Simulation summary

ScTaB3 (space group Cmcm) by r2SCAN → B_0 241 GPa
CdHgPI (space group Pmma, No. 51) by r2SCAN+rVV10 → B_0 31 GPa
PtS2O8 (space group C2/m, No. 12) by MACE-MPA-0+D3(BJ) (machine-learned potential) → B_0 21 GPa
Al3Ga2In2P7 (space group R3m, No. 160) by PET-OMat-S (machine-learned potential) → B_0 73 GPa
SnMgTe2 (space group P6_3mc, No. 186) by r2SCAN+rVV10 → B_0 48 GPa
Zn4Y2CaSi4 (space group Immm, No. 71) by r2SCAN → B_0 86 GPa
TaZnNi (space group P63/mmc) by PET-OMat-S (machine-learned potential) → B_0 176 GPa
Mg3SeS2 (space group Cc) by r2SCAN → B_0 56 GPa
GaCa5Si2 (space group I4/mcm, No. 140) by r2SCAN → B_0 39 GPa
Sn3Ba (space group P6_3/mmc, No. 194) by r2SCAN → B_0 33 GPa
Ti2N (space group Cmcm) by GFN1-xTB (tight binding) (remark: doubtful: it relaxed to a cell whose proportions differ from the given one's by over 8%) → B_0 195 GPa
AlMo2C MAX phase by r2SCAN → B_0 209 GPa
MnPbF6 (space group R-3m, No. 166) by PBEsol → B_0 66 GPa
AlMgSc3 (space group Cmcm, No. 63) by r2SCAN → B_0 64 GPa
ordered Hg0.5Zn0.5Te (space group P6_3mc, No. 186) by r2SCAN → B_0 44 GPa
Mg3CaGeN4 (space group Cm, No. 8) by r2SCAN → B_0 120 GPa